Simulation summary

Fe₂Pt (I4₁/amd), (001) face, d_slab = 5.6 Å by PBEsol+DMFT -> calculated band gap 0.00 eV
TlMnNpCl₆ (P3̄1c) by r²SCAN+U -> calculated band gap 2.90 eV
cotunnite-type CaH₂ by hybrid DFT (HSE06) -> calculated band gap 4.04 eV
KBr₂Cl (Cm) by hybrid DFT (HSE06) -> calculated band gap 3.14 eV
KYPdCl6 (P312) by hybrid DFT (HSE06) -> calculated band gap 2.75 eV
ordered NbGa₁.₅Al₁.₅ (P4̄m2) by DFT (r2SCAN) -> calculated band gap 0.00 eV
Ti4SnSiC2 (P-6m2) by DFT (r2SCAN) -> calculated band gap 0.00 eV
P₂SeO₇ (Pa3̄) by hybrid DFT (HSE06) -> calculated band gap 4.92 eV
AuSn₂Bi (Cmcm) by r²SCAN+rVV10 -> calculated band gap 0.00 eV
Ga7As6Sb (R3m), +3% biaxial strain in the (0001) plane, other dimensions held by BEEF-vdW -> calculated band gap 0.00 eV
TlTiHF₆ (P1) by hybrid DFT (HSE06) -> calculated band gap 4.96 eV
Cs₆AgAuS₂ (P6̄m2) by AM05 -> calculated band gap 1.91 eV